First-principles data

Mg3CdSe4 [Cm] by r²SCAN => atomic volume 26.9 Å^3/atom
Sr2SnO4 [Cmce], biaxially strained by -3% in the (100) plane, cell otherwise fixed by HSE06+BSE => refractive index at λ = 589 nm from the Bethe–Salpeter equation 1.996